Computed values

1. SrPdCd [P6̄m2]: BLYP cell volume V (Z = 1) 86.30 Å³
2. GaAsO4 [Cmmm]: PET-OMAD-S (machine-learned potential) cell volume V (Z = 2) 117.8 Å³
3. CoF₃ [I4/m]: r²SCAN+U cell volume V 412.8 Å³, number of formula units Z 8
4. Ta₂NbO₆ [Immm]: r²SCAN+D4 cell volume V (36 atoms) 473.8 Å³
5. CoFe3N4 [Fmm2]: DFT (PBEsol) cell volume V 293.9 Å³, number of atoms in the cell 32, volume per atom 9.184 Å³
6. Ta₂MoAlN₂ [P4/nmm]: OFR2 cell volume V (12 atoms) 145.7 Å³
7. TmTaO₄ [P2/c]: hybrid DFT (HSE06) cell volume V 143.0 Å³, number of formula units Z 2, volume per atom 11.92 Å³
8. VGeSi [P3₂12]: DFT (r2SCAN) cell volume V (9 atoms) 121.1 Å³
9. VMoS2Se2 [R3m]: r²SCAN+D3(BJ) cell volume V (hexagonal axes) 340.4 Å³, number of formula units Z 3
10. YTaO₄ [P2₁/c]: SevenNet-l3i5 (machine-learned potential) cell volume V 161.5 Å³, number of formula units Z 2, volume per atom 13.46 Å³
11. Mg₂Cd₂BeSe₅ [Imm2]: vdW-DF3-opt2 cell volume V (20 atoms) 504.9 Å³, volume per atom 25.25 Å³
12. Ga₂AlAs₂Sb [I4̄m2]: DFT (PBE) cell volume V (12 atoms) 308.7 Å³, volume per atom 25.73 Å³